DFT results

## tetragonal LaPtGe2Sn (I4mm)
AM05 results
unit cell volume: 216.7 Å³
number of atoms in the cell: 10